Task: estimate the r²SCAN+rVV10 result for GeSbS [No. 52].
Answer: Cv(50 K) 25.2 J/(mol K), Cv(100 K) 45.6 J/(mol K), Cv(200 K) 63.3 J/(mol K), Cv(298 K) 69.0 J/(mol K), Cv(600 K) 73.2 J/(mol K) and Cv(1000 K) 74.4 J/(mol K)

Task: estimate the r2SCAN result for Hf4ZnAlC2 [No. 187].
Answer: distance to the convex hull 68 meV/atom, cohesive energy of the solid 6.40 eV/atom, total DOS at the Fermi energy 0.41 per eV per atom, unrenormalised electronic heat capacity coefficient 7.76 mJ/(mol K²), ρ_calc 10.49 g/cc and ΔEf with SOC -0.689 eV/atom

Task: estimate the r2SCAN result for LaTa2Co9 [No. 166].
Answer: distance to the convex hull 105 meV/atom, cohesive energy of the solid 5.17 eV/atom, total DOS at the Fermi energy 0.94 per eV per atom, unrenormalised electronic heat capacity coefficient 26.5 mJ/(mol K²), ρ_calc 10.62 g/cc and ΔEf with SOC 0.020 eV/atom

Q: What does r2SCAN give for La3Mg2Ag4 [No. 12]?
A: The distance to the convex hull is 30 meV/atom, the cohesive energy of the solid is 3.21 eV/atom, the total DOS at the Fermi energy is 0.60 per eV per atom, the unrenormalised electronic heat capacity coefficient is 12.69 mJ/(mol K²) and the ρ_calc is 6.49 g/cc.

Task: estimate the PBEsol+DMFT result for D019 Fe3Ga (uniaxial strain ε = -0.8% along [0001]).
Answer: Sommerfeld coefficient γ 82.80 mJ/(mol K²)

Task: estimate the PBEsol+DMFT at 600 K with a fixed double counting result for MoCrC [No. 33] (double counting: fixed, bands: pbesol, kelvin: 600).
Answer: percentage of magnetic-ion-derived states at the poorer edge of the DMFT gap Eg, reported as 0 if Eg is zero or set by a wide band 0.00 % and electronic heat capacity coefficient by DMFT 8.1 mJ/(mol K²)

When NiB (CrB type, Cmcm) is measured, the density is 7.13 g/cm³.
Task: estimate the r2SCAN result for NiB [I41/amd].
Answer: distance to the convex hull 20 meV/atom, cohesive energy of the solid 5.65 eV/atom, total DOS at the Fermi energy 0.62 per eV per atom, unrenormalised electronic heat capacity coefficient 2.92 mJ/(mol K²) and ρ_calc 7.30 g/cc

When unstrained NbN (phase not stated) is measured, the Sommerfeld coefficient is 2.6 mJ/(mol K²) (low-temperature specific heat).
Task: estimate the PBEsol+DMFT result for WC-type NbN (under +4.5% shear between [0001] and [11-20]).
Answer: Sommerfeld coefficient γ 0.292 mJ/(mol K²)